First-principles data

crystal & space group & case & experimental value & theory & result \\
\hline
antifluorite Li2Se & Fm-3m & - & - & r²SCAN+rVV10 & magnetic moment per atom 0.0 Bohr magnetons per atom \\
anti-NiAs-type niobium nitride & - & -2% biaxial strain parallel to (0001) & - & DFT (PBEsol) & ab-plane ρ × λ 26.63 10⁻¹⁶ Ω m²; ρ_0λ along c 18.37 10⁻¹⁶ Ω m²; elastic strain energy 20.43 meV/atom; average in-plane stress (tensile positive) -16.29 GPa \\
HgBrCl & No. 62 & - & HgBrCl (phase not stated): density 5.72 g/cm³ & r²SCAN+D4 & ρ 5.76 g/cc \\
marcasite-type ruthenium diphosphide & No. 58 & - & - & HSE06 hybrid DFT & calculated minimum direct band gap 1.79 eV \\